Simulation summary

Calculations on Mn3Pt12Cu (P4/mmm, tetragonal) with r2SCAN yield a vt (polycrystal) of 2.224 km/s and a Debye temperature ΘD from the average sound velocity of 302.4 K. Calculations on YTi2AlC (P4/mmm, tetragonal) with PBEsol yield a vt (polycrystal) of 4.448 km/s and a Debye temperature ΘD from the average sound velocity of 571.7 K. With r2SCAN, we obtain for Ba2Fe2OSe2F2 (I4/mmm, tetragonal) a vt (polycrystal) of 2.493 km/s and a Debye temperature ΘD from the average sound velocity of 309.5 K. Calculations on NiRhSi4 (P4/mmm, tetragonal) with r2SCAN yield a vt (polycrystal) of 3.167 km/s and a Debye temperature ΘD from the average sound velocity of 440.9 K. Calculations on Ag2TaNb5O16 (P1) with PBEsol yield a vt (polycrystal) of 2.633 km/s and a Debye temperature ΘD from the average sound velocity of 381.2 K. Calculations on cubic TiC with PBEsol yield a vt (polycrystal) of 6.095 km/s and a Debye temperature ΘD from the average sound velocity of 934.6 K. Measurements on it find a transverse speed of sound of 6.1 km/s (ceramic, 96% dense, pulse-echo ultrasonic) and a Debye temperature of 860 K (calorimetric). With PET-OMat-S (machine-learned potential), we obtain for Co3NiGa4Ge4 (I-42m, tetragonal) (remark: not the ground state) a vt (polycrystal) of 2.707 km/s and a Debye temperature ΘD from the average sound velocity of 367.2 K. With PBEsol, we obtain for SrCa2O3 (Immm, orthorhombic) a vt (polycrystal) of 2.643 km/s and a Debye temperature ΘD from the average sound velocity of 355.4 K.